{"compound": "monoclinic AuGaSe2", "space_group": "Cc", "method": "r2SCAN with spin-orbit coupling", "spin splitting at the bottom of the conduction band with the r2SCAN meta-GGA [meV]": 40, "ΔE_valley (VBM, r2SCAN) [meV]": 0.000}